{"formula": "Nb5Te", "sg": "#65", "xc": "r2SCAN meta-GGA", "volume [Å3/atom]": 18.5}
{"formula": "V6CN5", "sg": "#164", "xc": "r2SCAN meta-GGA", "volume [Å3/atom]": 8.7}
{"formula": "Mg2Sc2O5", "sg": "#194", "case": "-4.5% uniaxial strain along [1-100]", "xc": "HSE06 hybrid DFT", "volume [Å3/atom]": 12.1}
{"formula": "In3VO7", "sg": "#14", "xc": "r²SCAN+U", "volume [Å3/atom]": 12.7}